First-principles data

DFT-r2SCAN predicts that Al2AmCmO6 in Imm2 has an electron band mass of 3.60 mₑ.
DFT-r2SCAN gives Ba2Cu2AlF12 in P-1 a size of the Cu NMR quadrupolar coupling CQ of 40.8 MHz, a position of the highest-frequency peak in the copper NQR spectrum of 20.6 MHz, a principal component of the electric field gradient at the aluminum site of -1.70 ×10²¹ V/m², an asymmetry parameter η of the Al EFG tensor of 0.09, a size of the Al NMR quadrupolar coupling CQ of 6.04 MHz and a position of the highest-frequency peak in the aluminum NQR spectrum of 1.81 MHz.
r2SCAN+SOC predicts that SnTe2S6 in C2/m (remark: The undoped crystal's own electrons and holes change the coefficient by 10 μV/K or more up to 10¹⁸ per cm³ at 600 K and up to 10¹⁹ at 900 K, and the second set's often at heavier doping and lower temperature too. Those values hang on the gap, and on giving electrons and holes the same relaxation time. r2SCAN usually makes a gap too narrow. HSE06 gives these bands a gap of 1.13 eV) has an undoped thermopower at 600 K with ∇T along the direction of best electrical conduction of -452 μV/K, an undoped thermopower at 900 K with ∇T along the direction of best electrical conduction of -279 μV/K, a Seebeck coefficient S of the undoped material at 600 K along the axis of second-highest conductivity of -233 μV/K, a Seebeck coefficient S of the undoped material at 900 K along the axis of second-highest conductivity of -96 μV/K, an intrinsic thermopower along the third most conductive direction at 600 K of -42 μV/K and an intrinsic thermopower along the third most conductive direction at 900 K of 54 μV/K.
PET-MAD-S 1.6+D3(BJ) (machine-learned potential) gives FrTlCl₃ in Fm3̄m a polycrystalline longitudinal sound velocity of 2.715 km s⁻¹, a polycrystalline transverse sound velocity of 1.347 km s⁻¹ and a Debye temperature from elastic wave velocities of 140.2 K.
DFT-r2SCAN predicts that Pb4CmF11 in R3m has a formation enthalpy of -3.0 eV atom⁻¹.
r2SCAN+rVV10 gives Cs₆H₂Br₃Cl in C2/m a minimum cesium–hydrogen bond distance d_min of 3.26 Å, a minimum cesium–chlorine bond distance d_min of 3.42 Å and a minimum cesium–bromine bond distance d_min of 3.50 Å.
r2SCAN+SOC predicts that BiCrTe₂ in R3̄m has a μ_orb of Bi (spins ∥ c) of -0.004 μB and an orbital moment of Cr for a-axis magnetisation of 0.023 μB.
r2SCAN+rVV10 predicts that Hf₀.₆Y₀.₂₂Al₀.₁₈O₁.₃₀₉N₀.₃₂₇ glass (remark: a learned potential made the glass) has a constant-volume specific heat (harmonic approximation, 100 K) of 0.130 kJ/(kg K), a constant-volume specific heat (harmonic approximation, 150 K) of 0.194 kJ/(kg K), a constant-volume specific heat (harmonic approximation, 200 K) of 0.246 kJ/(kg K), a constant-volume specific heat (harmonic approximation, 250 K) of 0.284 kJ/(kg K), a constant-volume specific heat (harmonic approximation, 300 K) of 0.313 kJ/(kg K) and a constant-volume specific heat (harmonic approximation, 400 K) of 0.350 kJ/(kg K).